Simulation summary

Task: estimate the r²SCAN result for Al2W (Cmcm) (at 1.5 GPa).
Answer: density of states within about 0.2 eV of the Fermi level 0.240 states/eV per atom

Q: What does SOGGA give for CdZr4 (C2/m)?
A: The density of states within about 0.2 eV of the Fermi level is 1.054 states/eV per atom.

Task: estimate the r²SCAN result for SnTaTiSe6 (P3m1) (on the lattice of HfTaSnSe6).
Answer: density of states within about 0.2 eV of the Fermi level 0.361 states/eV per atom

Q: What does LAK give for Bi3Pb2Zn2As (C2)?
A: The density of states within about 0.2 eV of the Fermi level is 0.123 states/eV per atom.